First-principles data

Formula, Symmetry, Method, Energy at which direct absorption first reaches 1 per micrometre [eV], Calculated onset–gap separation (E_onset − E_gap) [eV], Energy at which direct absorption first reaches 10 per micrometre [eV], Optical absorption coefficient for vertical transitions at a wavelength of 589 nm [per μm], "Ideal solar cell efficiency η (thickness L = 0.5 μm, direct absorption) [%]"
Ba3NpO6, C2/m, r2SCAN shifted to the HSE06 gap, 5.02, 0.92, 5.23, 0.00, 0.0
MnTi(PO4)2, P21/m, r2SCAN+U shifted to the HSE06 gap, 2.93, 0.03, 3.11, 0.00, 4.5
BaSnF4, Amm2, r2SCAN shifted to the HSE06 gap, 5.45, 1.18, 5.52, 0.00, 0.0
Pb4IF7, Cmcm, r2SCAN shifted to the HSE06 gap, 4.29, 0.37, 4.53, 0.00, 0.0
Sr3ZnGe2O8, P-3m1, r2SCAN shifted to the HSE06 gap, 5.37, 0.22, 6.08, 0.00, 0.0
CrO2Cl2, P2_1, r2SCAN+rVV10 shifted to the HSE06 gap, 3.50, 0.04, 3.52, 0.00, 1.3
CsMoO2(NO3)3, C2, r2SCAN shifted to the HSE06 gap, 4.47, 0.05, 5.59, 0.00, 0.0
KCuZrF7, Cmcm, r2SCAN shifted to the HSE06 gap, 5.04, 0.01, 6.10, 0.00, 0.0